Computed values

| Formula | Symmetry | Method | Result |
|---|---|---|---|
| Cd6S4SeTe | P3m1 | DFT-PBEsol | cell volume (Z = 1) 320.4 Å³ |
| Cu14ZnSi | Amm2 | DFT (r2SCAN) | unit cell volume (Z = 2) 371.5 Å³; volume per atom 11.61 Å³ |